Computed values

r2SCAN+rVV10 run on monoclinic KPtCl6 (C2/c) finished: EFG tensor eigenvalue V_zz for K = -0.42 ×10²¹ V/m², asymmetry parameter η of the K EFG tensor = 0.44, magnitude of the K quadrupole coupling constant = 0.612 MHz, K NQR frequency ν_NQR (highest line) = 0.316 MHz
r2SCAN+rVV10 run on monoclinic BaAg2SiTe3S (Cm) finished: EFG tensor eigenvalue V_zz for Si = -1.49 ×10²¹ V/m², asymmetry parameter η of the Si EFG tensor = 0.50, EFG tensor eigenvalue V_zz for S = 9.77 ×10²¹ V/m², asymmetry parameter η of the S EFG tensor = 0.81, magnitude of the S quadrupole coupling constant = 16.4 MHz, S NQR frequency ν_NQR (highest line) = 9.05 MHz
r²SCAN run on trigonal Ba2NiZn6 (P-3m1) finished: EFG tensor eigenvalue V_zz for Ba = 0.12 ×10²¹ V/m², asymmetry parameter η of the Ba EFG tensor = 0.00, magnitude of the Ba quadrupole coupling constant = 0.659 MHz, Ba NQR frequency ν_NQR (highest line) = 0.330 MHz, EFG tensor eigenvalue V_zz for Ni = -0.29 ×10²¹ V/m², asymmetry parameter η of the Ni EFG tensor = 0.00
r²SCAN run on Hf6FeSi2 (P-62m) finished: EFG tensor eigenvalue V_zz for Fe = 4.57 ×10²¹ V/m², asymmetry parameter η of the Fe EFG tensor = 0.00, EFG tensor eigenvalue V_zz for Si = 1.64 ×10²¹ V/m², asymmetry parameter η of the Si EFG tensor = 0.00
r²SCAN run on trigonal LiY3Rh2 (P-3m1) finished: EFG tensor eigenvalue V_zz for Li = -0.04 ×10²¹ V/m²
r²SCAN run on orthorhombic ordered TiGe0.5Si1.5 (C222_1) finished: EFG tensor eigenvalue V_zz for Ge = -9.05 ×10²¹ V/m², asymmetry parameter η of the Ge EFG tensor = 0.23, magnitude of the Ge quadrupole coupling constant = 42.9 MHz, Ge NQR frequency ν_NQR (highest line) = 7.11 MHz
r²SCAN run on orthorhombic Ta6Fe5Ru (Cmmm) finished: EFG tensor eigenvalue V_zz for Ru = -1.49 ×10²¹ V/m², asymmetry parameter η of the Ru EFG tensor = 0.57, magnitude of the Ru quadrupole coupling constant = 16.5 MHz, Ru NQR frequency ν_NQR (highest line) = 4.70 MHz
r²SCAN run on ThCo2P2 (P4/nmm) finished: EFG tensor eigenvalue V_zz for Th = 0.78 ×10²¹ V/m², asymmetry parameter η of the Th EFG tensor = 0.00, magnitude of the Th quadrupole coupling constant = 58.6 MHz, Th NQR frequency ν_NQR (highest line) = 17.6 MHz